DFT results

## Sn2Si3C4Ge (R3m, #160)
DFT-PBEsol results
volume per atom: 14.4 Å³ per atom

## Sr3PBr3 (Pm-3m)
r2SCAN+D3(BJ)-ATM results
static k value: 9.6